formula	space group	theory	speed of sound (longitudinal, polycrystalline) [km/s]	transverse elastic wave velocity in the polycrystal [km/s]	Debye temperature from elastic wave velocities [K]
AgBeCuS4Si	I-4	BEEF-vdW	5.448	2.824	355.9
TaNb7Pt4	I4mm	PBEsol	4.803	2.228	291.5
Ru3Ta2W	Amm2	PBEsol	5.075	2.401	324.3
Al3As2InSb2	Amm2	HSE06	4.868	2.764	303.7